DFT results

Ni2W4C (Fd-3m) by r²SCAN -> density 16.17 g/cm³, energy above competing phases 2 meV/atom, cohesive energy 7.05 eV/atom, states at Fermi level 0.52 per eV per atom
Ga2Rh4MnV (P4/mmm) by r²SCAN -> density 9.97 g/cm³
PtBaAs2 (Cmcm) by r²SCAN -> density 8.52 g/cm³, energy above competing phases 26 meV/atom, cohesive energy 4.33 eV/atom, states at Fermi level 0.32 per eV per atom
cubic ReK2Cl6 by r2SCAN+rVV10 -> density 3.44 g/cm³; vs measured: density 3.34 g/cm³ (298 K)
ordered CsMgAs0.5Sb0.5 (P4mm) by GGA-PBEsol -> density 4.320 g/cm³, mean distance to the nearest neighbour 3.102 Å, lattice constant a 4.754 Å, lattice constant c 8.691 Å, mean distance from the Cs site to its 13 nearest neighbours 3.943 Å
Co3TaTi4 (P4/mmm) by r²SCAN -> density 8.135 g/cm³, mean distance to the nearest neighbour 2.594 Å, lattice constant a 2.995 Å, lattice constant c 12.50 Å, mean distance from the Ta site to its 8 nearest neighbours 2.848 Å
Ra2HBr2F (P4/nmm) by r²SCAN -> density 6.31 g/cm³, energy above competing phases 0 meV/atom, cohesive energy 3.95 eV/atom
Ga12PoS11 (P1) by HSE06+D3 -> density 4.44 g/cm³, energy above competing phases 18 meV/atom
Si19As6H6F4 (P3) by r²SCAN -> density 2.54 g/cm³, energy above competing phases 42 meV/atom, cohesive energy 4.01 eV/atom
a-Ta2O5–TiO2–Bi2O3 (37.9 mol% Ta2O5, 48.5 mol% TiO2, 13.6 mol% Bi2O3) by r2SCAN+rVV10 (remark: a learned potential made the glass) -> density 7.01 g/cm³
beta-brass (CuZn) (Pm-3m) by r2SCAN+rVV10 -> density 8.72 g/cm³, energy above competing phases 1 meV/atom, cohesive energy 3.02 eV/atom, states at Fermi level 0.23 per eV per atom; vs measured: density 8.32 g/cm³ (zhanghengite, calculated from X-ray cell)
Al9WTa2 (Fmmm) by r²SCAN -> density 7.098 g/cm³, mean distance to the nearest neighbour 2.692 Å, lattice constant a 5.406 Å, lattice constant b 8.418 Å, lattice constant c 16.22 Å, mean distance from the W site to its 12 nearest neighbours 2.792 Å
α-U by r²SCAN -> density 20.17 g/cm³, energy above competing phases 0 meV/atom, cohesive energy 5.46 eV/atom, states at Fermi level 1.90 per eV per atom; vs measured: density 19.07 g/cm³ (theoretical density), cohesive energy 125 kcal/mol (orthorhombic, heat of sublimation)
InSr2TeSe5 (Cmc2_1) by r2SCAN+rVV10 -> density 5.31 g/cm³
AlZn3Ca4 (Pmm2) by r²SCAN -> density 3.01 g/cm³, energy above competing phases 26 meV/atom, cohesive energy 2.29 eV/atom, states at Fermi level 0.72 per eV per atom
SnSrLi2Se4 (I-42m) by r²SCAN -> density 4.32 g/cm³, energy above competing phases -8 meV/atom, cohesive energy 3.61 eV/atom